Calculated properties

an independent-particle absorption spectrum (r2SCAN, shifted to HSE06's gap) run on Cu2CdGeTeSe3 (No. 8) finished: calculated optical absorption edge minus bandgap = 0.04 eV, 589 nm birefringence = 0.902, optical constant n at 589 nm = 3.63